Calculated properties

Q: What does PBEsol give for W2Ta (I4/mmm)?
A: The unit-cell volume (Z = 2) is 97.48 Å³.

Q: What does r2SCAN+D3(BJ) give for Si4C2SnGe (I-4)?
A: The unit-cell volume is 252.5 Å³ and the number of formula units Z is 2.

Q: What does r2SCAN give for SrLaAg2Sb2 (P-3m1)?
A: The unit-cell volume (Z = 1) is 167.6 Å³ and the volume per atom is 27.94 Å³.

Q: What does r2SCAN give for Ru2SiAs (Pmn21)?
A: The unit-cell volume (8 atoms) is 113.3 Å³.

Q: What does PBE give for Pb4LiCs3 (Cmcm)?
A: The unit-cell volume is 1571 Å³ and the number of formula units Z is 4.

Q: What does r2SCAN give for Pt5RhTa6 (Immm)?
A: The unit-cell volume is 384.7 Å³, the number of atoms in the cell is 24 and the volume per atom is 16.03 Å³.

Task: estimate the r2SCAN result for SnIn2Y (I-4m2).
Answer: unit-cell volume 200.2 Å³, number of formula units Z 2 and volume per atom 25.02 Å³

Q: What does r2SCAN give for Au4LaBa3 (Pm)?
A: The unit-cell volume is 253.7 Å³, the number of atoms in the cell is 8 and the volume per atom is 31.71 Å³.

Task: estimate the PET-MAD-S 1.6 (machine-learned potential) result for CdSn4Te5 (P-6m2).
Answer: unit-cell volume 774.5 Å³ and number of formula units Z 2

Q: What does PBEsol give for SnCa3S4 (P4/mmm)?
A: The unit-cell volume (8 atoms) is 182.4 Å³ and the volume per atom is 22.80 Å³.

Q: What does r2SCAN give for VNi3 (Cmcm)?
A: The unit-cell volume (32 atoms) is 347.5 Å³.

Task: estimate the MACE-MPA-0+D3(BJ) (machine-learned potential) result for Ga2InScO6 (Cm).
Answer: unit-cell volume (20 atoms) 237.6 Å³

Q: What does r2SCAN give for ZnHg3S2Te2 (P3m1)?
A: The unit-cell volume (8 atoms) is 232.1 Å³.

Q: What does r2SCAN+rVV10 give for NO2AsF6 (P-1)?
A: The unit-cell volume (Z = 1) is 119.9 Å³ and the volume per atom is 11.99 Å³.

Q: What does r2SCAN give for Mn2Si (P63/mmc)?
A: The unit-cell volume is 75.90 Å³ and the number of atoms in the cell is 6.

Task: estimate the PET-OMat-S (machine-learned potential) result for SnSi11 (C222).
Answer: unit-cell volume 395.6 Å³ and number of atoms in the cell 24